First-principles data

Y4PtGa12 (space group No. 229) by r²SCAN -> formation energy from the elements -0.67 eV atom⁻¹
YAg2SbS4 (space group No. 10) by r²SCAN -> ratio of bulk modulus to shear modulus 3.65, compressional wave velocity 4.18 km/s, transverse speed of sound 1.87 km/s, average sound velocity 2.11 km/s, Debye characteristic temperature 227 K, κ_L,min 0.57 W/(m K)